| compound | space group | system | functional | remark | solute relaxation volume [Å³ per solute atom] |
|---|---|---|---|---|---|
| La5Ir2 | C2/c | dilute Ga solute | r2SCAN | it replaces Ir | 6.8 |